Computed values

| compound | space group | case | method | result |
|---|---|---|---|---|
| Sn2Cd3S3Se2 | R3m | - | hybrid DFT (HSE06) | enthalpy of formation -0.48 eV atom⁻¹ |
| Cu6NbO8 | F222 | - | r²SCAN+U | electric field gradient Vzz at Nb -2.24 ×10²¹ V/m²; η of the EFG at Nb 0.80; size of the Nb NMR quadrupolar coupling CQ 17.3 MHz; highest zero-field quadrupole resonance frequency of the Nb nuclei 2.73 MHz |
| BaP10 | Cmc21 | at 600 K | DFT (r2SCAN) | phonon thermal conductivity in the a direction inside one 100 nm grain 2.2 W/m·K; b-axis lattice thermal conductivity of a single 100 nm grain 0.35 W/m·K; c-axis lattice thermal conductivity of a single 100 nm grain 0.80 W/m·K |
| Ba2Ca2OSe2F2 | I4/mmm | - | DFT (r2SCAN) | size of the Ca NMR quadrupolar coupling CQ 7.24 MHz; highest zero-field quadrupole resonance frequency of the Ca nuclei 1.55 MHz; electric field gradient Vzz at O 3.44 ×10²¹ V/m²; η of the EFG at O 0.00; size of the O NMR quadrupolar coupling CQ 2.13 MHz; highest zero-field quadrupole resonance frequency of the O nuclei 0.638 MHz |